First-principles data

When CsPSSe2 (#71) (under uniaxial strain of -1.6% in the [100] direction) is calculated with PET-OMAD-S (machine-learned potential), the lowest zone-center optical phonon frequency (negative if imaginary) is 16.01 cm^-1.
When AlMg2N2 (#164) is calculated with r²SCAN+rVV10, the shear modulus G is 47 GPa and the Young modulus is 122 GPa.
We ran DFT-LDA on HgCd3S2Se2 (#160) and found that its lowest zone-center optical phonon frequency (negative if imaginary) is 22.11 cm^-1.
We ran r2SCAN meta-GGA on CuTa2C (#194) and found that its ΔH_f is -0.29 eV per atom.
We ran r2SCAN meta-GGA on Sc4AsP3 (Cmmm) and found that its bulk resistivity times mean free path along the axis where the product is largest is 59.9 ×10⁻¹⁶ Ω m².
We ran r²SCAN+rVV10 on an I4/mcm CuAl2 (101)/Pm-3m TbMg (100) stack and found that its ideal work of separation (W_sep) is 2.69 J m⁻², its shortest nearest-neighbour distance across the interface is 2.76 Å and its ΔΦ (film relative to the substrate) is 1.78 eV.
We ran r2SCAN meta-GGA on K2Cu(SeO3)2 (C2/m) and found that its electron DOS effective mass is 14 m₀, its effective density of states at the conduction band edge at 300 K is 1.4e+21 cm^-3, its energy of the next same-spin conduction band above the lowest conduction band is 2.39 eV, its effective hole mass is 5.5 m₀, its hole DOS effective mass is 7.2 m₀ and its N_V (300 K) is 4.8e+20 cm^-3.
When AgMg4Y (#189) is calculated with r2SCAN meta-GGA, the L* is 85, the CIE 1976 a* coordinate is -1, the CIE 1976 b* coordinate is 5 and the colour coordinate C* (CIELAB) is 5.